Task: estimate the AM05 result for Cu2CrInO4 (space group C2/m) (remark: not the ground state).
Answer: M_tot per f.u. 0.00 μB

Task: estimate the PBE0-1/3 result for MnPtS4 (space group P2/m) (remark: another spin order may be lower).
Answer: M_tot per f.u. 3.0 μB

Task: estimate the r2SCAN+U result for MnFeO3 (space group Ibca) (remark: the magnetic order is undecided).
Answer: M_tot per f.u. 0.00 μB

Task: estimate the PBE result for NiAs-type MnSb.
Answer: M_tot per f.u. 3.2 μB

Q: What does r²SCAN give for C15 NbCr2 (space group Fd-3m)?
A: The M_tot per f.u. is 0.00 μB.

Task: estimate the r²SCAN result for K6TaNb5O18 (space group Pm).
Answer: M_tot per f.u. 0.00 μB

Q: What does r²SCAN give for Mg3InGaO6 (space group R3m)?
A: The M_tot per f.u. is 0.00 μB.

Task: estimate the r²SCAN result for TlBa2ReO6 (space group I4/m).
Answer: M_tot per f.u. 0.00 μB

Q: What does r2SCAN+D3 give for Sr2OsH6 (space group Fm-3m)?
A: The M_tot per f.u. is 0.00 μB.

Q: What does MS0 give for CsMnFeO6 (space group P-31c) (remark: not the ground state)?
A: The M_tot per f.u. is 4.00 μB.

Q: What does r2SCAN+U give for Ca3ZnCoO6 (space group C2/c)?
A: The M_tot per f.u. is 0.00 μB.

Q: What does r2SCAN+rVV10 give for NiSnSe4 (space group C2/m)?
A: The M_tot per f.u. is 0.00 μB.

Task: estimate the HSE06 result for MoSbF6 (space group R-3) (remark: another spin order may be lower).
Answer: M_tot per f.u. 3.00 μB

Q: What does r2SCAN+U+rVV10 give for NiO(OH) (space group Cm)?
A: The M_tot per f.u. is 1.0 μB.

Q: What does PBEsol+SOC give for MoVPt2Se8 (space group P2) (remark: another spin order may be lower)?
A: The M_tot per f.u. is 0.86 μB.

Task: estimate the r2SCAN+rVV10 result for NaSr2YCu2Zn2 (space group P-6m2).
Answer: M_tot per f.u. 0.00 μB

Task: estimate the r²SCAN result for H8Ni3P2O12 (space group P21/c) (remark: another spin order may be lower).
Answer: M_tot per f.u. 6.0 μB

Task: estimate the r²SCAN result for Hf2Te5 (space group P21/m).
Answer: M_tot per f.u. 0.00 μB

Task: estimate the r2SCAN+U result for Mg2FeSbO6 (space group R3).
Answer: M_tot per f.u. 0.00 μB

Task: estimate the rev-vdW-DF2 result for Pt2Zr2MoWS12 (space group C2) (remark: another spin order may be lower).
Answer: M_tot per f.u. 1.71 μB

Q: What does r2SCAN+rVV10 give for B5PSe2S2 (space group P3m1)?
A: The M_tot per f.u. is 0.00 μB.

Q: What does r2SCAN+rVV10 give for Cs2HgU3S8 (space group Cm)?
A: The M_tot per f.u. is 4.00 μB.

Q: What does r2SCAN+U give for La12Mo11O36 (space group P-1)?
A: The M_tot per f.u. is 0.00 μB.

Q: What does rMS-RPBEl give for Ru3Ag2Co7 (space group P3m1) (remark: another spin order may be lower)?
A: The M_tot per f.u. is 11.64 μB.